DFT results

crystal, space group, system, method, result
Br2F2K2Pd, Pmm2, -, DD-r2SCANH with spin-orbit coupling, difference between the lowest direct and fundamental band gaps (E_dir − Eg) in DD-r2SCANH 0.19 eV
Li, Im-3m, "Hf substituting for Li, 1 in 54", LDA, N(E) within ~0.4 eV of EF 0.543 states/eV per atom